Computed values

HSE06, on the structure from r²SCAN predicts that monoclinic aluminum niobate has a HSE06 electronic dielectric constant of 3.72.